TiAgZn6 (P4/mmm) | PET-MAD-S 1.6 (machine-learned potential) | unit cell volume: 118.3 Å³ | number of atoms in the cell: 8
SiGe (P6_3mc) | r2SCAN meta-GGA | volume of the unit cell (12 atoms): 255.6 Å³
Cr7Ge (Pm-3) | DFT (PBEsol) | cell volume V: 91.96 Å³ | number of atoms in the cell: 8
AgSnBi (I4mm) | BEEF-vdW | cell volume (6 atoms): 160.7 Å³
LaB2C (R-3m) | r2SCAN meta-GGA | cell volume V (hexagonal axes, 36 atoms): 466.6 Å³
RbGeBi (P6_3mc) | mBEEF | cell volume (Z = 2): 221.1 Å³ | volume per atom: 36.85 Å³
CaCrTeO6 (P-31c) | r2SCAN meta-GGA | volume of the conventional unit cell: 225.5 Å³ | number of formula units Z: 2 | volume per atom: 12.53 Å³
CoSn2 (I4/mcm) | DFT (PBEsol) | unit cell volume: 212.8 Å³ | number of formula units Z: 4
SrNiSn2Ge (I4mm) | DFT (PBEsol) | unit cell volume (Z = 2): 220.9 Å³ | volume per atom: 22.09 Å³
Ta2WCN2 (Pm) | PET-OMat-S (machine-learned potential) | volume of the conventional unit cell (Z = 1): 68.82 Å³
Lu2FeGa8 (P4/mmm) | r2SCAN meta-GGA | volume of the conventional unit cell: 186.9 Å³ | number of atoms in the cell: 11
CuCd2GaO4 (I-42m) | MACE-MPA-0 (machine-learned potential) | volume of the conventional unit cell (16 atoms): 230.3 Å³
Ni4GaGe3 (Cm) | r2SCAN meta-GGA | unit-cell volume (Z = 2): 211.2 Å³ | volume per atom: 13.20 Å³
Sn2Ge2SeTe3 (Cm) | revPBE | volume of the unit cell (16 atoms): 501.6 Å³
Nb5Al3C (P6_3/mcm) | DFT (PBEsol) | unit cell volume: 277.2 Å³ | number of formula units Z: 2
Na2FeAlO4 (Pc) | r2SCAN+U | cell volume: 207.7 Å³ | number of atoms in the cell: 16
Li4GeSiS6 (Cm) | MACE-MPA-0 (machine-learned potential) | unit cell volume: 489.7 Å³ | number of formula units Z: 2
Cs2S2 (Immm) | r2SCAN+rVV10 | unit cell volume (8 atoms): 331.7 Å³ | volume per atom: 41.46 Å³
Cd4SSeTe2 (P3m1) | PET-OMat-S (machine-learned potential) | conventional cell volume (8 atoms): 256.2 Å³
tiemannite (mercury selenide) | DFT (PBE) | unit cell volume (Z = 4): 247.1 Å³
SrNi4O8 (R-3m) | r2SCAN meta-GGA | volume of the conventional unit cell (hexagonal axes): 495.9 Å³ | number of formula units Z: 3
Fe7Co9 (I4/mmm) | DFT (PBEsol) (remark: doubtful) | unit cell volume: 327.8 Å³ | number of formula units Z: 2 | volume per atom: 10.24 Å³
YNi2In (P63/mmc) | DFT (PBEsol) | unit cell volume: 136.9 Å³ | number of formula units Z: 2
BaSm2CoO5 (Imm2) | HSE06 hybrid DFT | unit cell volume (Z = 2): 260.6 Å³